Calculated properties

1. rock-salt MgTe: DFT (LDA) cell volume (8 atoms) 204.9 Å³